Simulation summary

r2SCAN+rVV10 gives Ag2FeSnSe4 [Pmn21] a density of 5.66 g/cm³, an energy above competing phases of 45 meV/atom and a cohesive energy of 3.46 eV/atom.

PBEsol gives NaZr3Nb6N6S6 [P-31m] a density of 5.57 g/cm³, an energy above competing phases of 5 meV/atom and a states at Fermi level of 0.23 per eV per atom.

r2SCAN+rVV10 gives glassy Ge–Se (12 at.% Ge and 88 at.% Se) (remark: a learned potential made the glass) a density of 4.19 g/cm³.

r2SCAN predicts that NaCl-type ThC has a density of 10.51 g/cm³, an energy above competing phases of -2 meV/atom, a cohesive energy of 7.19 eV/atom and a states at Fermi level of 0.40 per eV per atom. When it is measured, the density is 10.7 g/cm³ and the cohesive energy is 7.35 eV per atom (cubic, atomization energy from thermochemical data at 298 K).